Simulation summary

According to r2SCAN, Sc5Mg2Pd2In [P4/mbm, tetragonal] has a volume of the unit cell of 448.2 Å³, a number of atoms in the cell of 20 and a volume per atom of 22.41 Å³. At the PBEsol level, Fe2CoMn2 [I4mm] shows a volume of the unit cell of 109.1 Å³, a number of formula units Z of 2 and a volume per atom of 10.91 Å³. According to PET-OMat-S (machine-learned potential), RhPt5 [P4/mmm, tetragonal] has a volume of the unit cell of 92.11 Å³ and a number of atoms in the cell of 6. According to HSEsol, AlCoNiCu [Pmmm, orthorhombic] (remark: doubtful) has a volume of the unit cell of 46.22 Å³ and a number of formula units Z of 1. According to r2SCAN, CaNpRh5P2 [P4/mmm, tetragonal] has a volume of the unit cell (Z = 1) of 144.9 Å³. According to SevenNet-l3i5 (machine-learned potential), ordered Hf0.75Ti0.25Zn [Im-3m, cubic] has a volume of the unit cell (16 atoms) of 280.5 Å³. According to r2SCAN, Ti3Cu [Pm-3n, cubic] has a volume of the unit cell of 123.4 Å³ and a number of atoms in the cell of 8. At the r2SCAN level, Cd2ZnSeTe2 [Imm2, orthorhombic] shows a volume of the unit cell of 368.7 Å³, a number of atoms in the cell of 12 and a volume per atom of 30.73 Å³. At the r2SCAN level, LaHo3N4 [Pm-3m, cubic] shows a volume of the unit cell of 124.0 Å³ and a number of formula units Z of 1. At the SCAN+rVV10 level, CdSn2Se3 [P-3m1, trigonal] shows a volume of the unit cell of 153.4 Å³ and a number of atoms in the cell of 6. According to vdW-DF2, calcium metavanadate [C2/m, monoclinic] has a volume of the unit cell of 269.8 Å³ and a number of atoms in the cell of 18. At the PET-OMat-S (machine-learned potential) level, CoPtNi2Si4 [Pm, monoclinic] shows a volume of the unit cell (8 atoms) of 103.0 Å³. According to PBEsol, ZrZnInAl [Pmmm, orthorhombic] has a volume of the unit cell (4 atoms) of 71.95 Å³. At the PBE level, rhombohedral aluminum carbide shows a volume of the unit cell (hexagonal axes, 21 atoms) of 242.5 Å³ and a volume per atom of 11.55 Å³. According to PBEsol, vanadium dioxide [C2/m, monoclinic] has a volume of the unit cell of 181.7 Å³ and a number of atoms in the cell of 18. According to r²SCAN+U, ZrTi2O6 [Pnma, orthorhombic] has a volume of the unit cell of 382.0 Å³ and a number of formula units Z of 4.